First-principles data

## RbLiPuCl6 (P-31c)
r2SCAN+rVV10 shifted to the HSE06 gap results
refractive index at long wavelengths: 1.69
electronic permittivity: 2.85
refractive index at 589 nm: 1.73
birefringence at long wavelengths: 0.044
birefringence at 589 nm: 0.056
Abbe number: 22

## WOI3 (P4_2/mnm, tetragonal)
r2SCAN+U+rVV10 shifted to the HSE06 gap results
refractive index at long wavelengths: 3.00
electronic permittivity: 9.01
refractive index at 589 nm: 2.97
birefringence at long wavelengths: 0.327
birefringence at 589 nm: 0.510
onset of direct absorption at 1 per μm: 1.12 eV

## C12H15NO5 (P2_1, monoclinic)
r2SCAN+rVV10 shifted to the HSE06 gap results
refractive index at long wavelengths: 1.72
electronic permittivity: 2.96
refractive index at 589 nm: 1.77
birefringence at long wavelengths: 0.314
birefringence at 589 nm: 0.391
Abbe number: 19

## YHIBr (R3m, rhombohedral)
r2SCAN+rVV10 shifted to the HSE06 gap results
refractive index at long wavelengths: 2.20
electronic permittivity: 4.85
refractive index at 589 nm: 2.29
birefringence at long wavelengths: 0.050
birefringence at 589 nm: 0.066
Abbe number: 19

## Ba4BiSbO (Cmcm)
r2SCAN shifted to the HSE06 gap with spin–orbit coupling results
refractive index at long wavelengths: 2.97
electronic permittivity: 8.85
refractive index at 589 nm: 3.43
birefringence at long wavelengths: 0.142
birefringence at 589 nm: 0.352
onset of direct absorption at 1 per μm: 0.84 eV

## CsLa(NH2)4 (Cc)
r2SCAN shifted to the HSE06 gap results
refractive index at long wavelengths: 1.67
electronic permittivity: 2.79
refractive index at 589 nm: 1.70
birefringence at long wavelengths: 0.033
birefringence at 589 nm: 0.041
Abbe number: 30

## NaTlB2Br8 (R-3, rhombohedral)
r2SCAN+rVV10 shifted to the HSE06 gap results
refractive index at long wavelengths: 1.91
electronic permittivity: 3.66
refractive index at 589 nm: 1.96
birefringence at long wavelengths: 0.013
birefringence at 589 nm: 0.016
Abbe number: 31

## Na2PaMoO6 (C2/m, monoclinic)
r2SCAN shifted to the HSE06 gap results
refractive index at long wavelengths: 2.25
electronic permittivity: 5.06
refractive index at 589 nm: 2.26
birefringence at long wavelengths: 0.087
birefringence at 589 nm: 0.369
onset of direct absorption at 1 per μm: 1.77 eV

## C4H14Cl2N2 (P21/c)
r2SCAN+rVV10 shifted to the HSE06 gap results
refractive index at long wavelengths: 1.61
electronic permittivity: 2.60
refractive index at 589 nm: 1.63
birefringence at long wavelengths: 0.014
birefringence at 589 nm: 0.015
Abbe number: 57

## C12H20MnN6O8S2 (C2/m, monoclinic)
r2SCAN+rVV10 shifted to the HSE06 gap results
refractive index at long wavelengths: 1.75
electronic permittivity: 3.06
refractive index at 589 nm: 1.81
birefringence at long wavelengths: 0.556
birefringence at 589 nm: 0.643
onset of direct absorption at 1 per μm: 2.88 eV

## C14H12Br2N8O4Pd (P-1, triclinic)
r2SCAN+rVV10 shifted to the HSE06 gap results
refractive index at long wavelengths: 1.87
electronic permittivity: 3.48
refractive index at 589 nm: 1.93
birefringence at long wavelengths: 0.302
birefringence at 589 nm: 0.332
onset of direct absorption at 1 per μm: 2.75 eV

## KRaYB6O12 (R3)
r2SCAN shifted to the HSE06 gap results
refractive index at long wavelengths: 1.62
electronic permittivity: 2.64
refractive index at 589 nm: 1.64
birefringence at long wavelengths: 0.076
birefringence at 589 nm: 0.079
Abbe number: 70

## FrGdS4 (P4/nbm, tetragonal)
r2SCAN+rVV10 shifted to the HSE06 gap results
refractive index at long wavelengths: 2.35
electronic permittivity: 5.52
refractive index at 589 nm: 2.48
birefringence at long wavelengths: 0.268
birefringence at 589 nm: 0.321
onset of direct absorption at 1 per μm: 2.88 eV

## C13H14Co (Pc, monoclinic)
r2SCAN+rVV10 shifted to the HSE06 gap results
refractive index at long wavelengths: 1.82
electronic permittivity: 3.32
refractive index at 589 nm: 1.86
birefringence at long wavelengths: 0.113
birefringence at 589 nm: 0.141
onset of direct absorption at 1 per μm: 3.44 eV

## GeSeBr (C2/m, monoclinic)
r2SCAN+rVV10 shifted to the HSE06 gap results
refractive index at long wavelengths: 2.28
electronic permittivity: 5.22
refractive index at 589 nm: 2.47
birefringence at long wavelengths: 0.148
birefringence at 589 nm: 0.059
onset of direct absorption at 1 per μm: 2.29 eV

## AuInI4 (I-4, tetragonal)
r2SCAN+rVV10 shifted to the HSE06 gap results
refractive index at long wavelengths: 2.28
electronic permittivity: 5.19
refractive index at 589 nm: 2.48
birefringence at long wavelengths: 0.004
birefringence at 589 nm: 0.016
onset of direct absorption at 1 per μm: 2.41 eV